Q: What does r2SCAN+rVV10 give for Rb2KTeH (P4/mmm)?
A: The conventional cell volume (Z = 1) is 164.3 Å³ and the volume per atom is 32.86 Å³.

Q: What does r2SCAN+rVV10 give for SrYInCl6 (P-31c)?
A: The conventional cell volume is 578.5 Å³, the number of formula units Z is 2 and the volume per atom is 32.14 Å³.

Q: What does r2SCAN+rVV10 give for HgGeS (P3m1)?
A: The conventional cell volume is 75.16 Å³ and the number of atoms in the cell is 3.

Q: What does r2SCAN+rVV10 give for Ge₃SiO₈ (Immm)?
A: The conventional cell volume is 215.2 Å³ and the number of formula units Z is 2.

Task: estimate the r²SCAN result for CoBO₃ (C2/c).
Answer: conventional cell volume 297.2 Å³ and number of formula units Z 8

Task: estimate the PBE result for alpha-elemental tin.
Answer: conventional cell volume (8 atoms) 294.2 Å³

Task: estimate the LAK result for IrCo₂Ni (P3m1).
Answer: conventional cell volume 100.1 Å³ and number of formula units Z 2

Q: What does PBEsol give for Pt2AgZn (P4/mmm)?
A: The conventional cell volume is 59.33 Å³ and the number of atoms in the cell is 4.

Task: estimate the LDA result for BaPbZr₂O₆ (Imm2).
Answer: conventional cell volume 280.9 Å³ and number of formula units Z 2

Q: What does r²SCAN give for CrNi₃Pd (P1̄)?
A: The conventional cell volume (Z = 2) is 120.0 Å³.

Task: estimate the r²SCAN result for CuMnTeS (P3m1).
Answer: conventional cell volume (4 atoms) 92.40 Å³ and volume per atom 23.10 Å³

Q: What does r²SCAN give for NaNiSn (P21/c)?
A: The conventional cell volume (12 atoms) is 263.3 Å³.

Q: What does HSE06 give for CrMo₂Co₆Zn₃ (Cmmm)?
A: The conventional cell volume is 279.5 Å³ and the number of formula units Z is 2.

Q: What does r²SCAN give for NaCd₁₃ (Fm3̄c)?
A: The conventional cell volume (Z = 8) is 2625 Å³.

Q: What does HSEsol give for HfMoWC₂ (R3m)?
A: The conventional cell volume (hexagonal axes) is 184.5 Å³ and the number of atoms in the cell is 15.

Q: What does PBEsol give for Ta₄Nb₄NiPd₃ (I4mm)?
A: The conventional cell volume (24 atoms) is 389.7 Å³.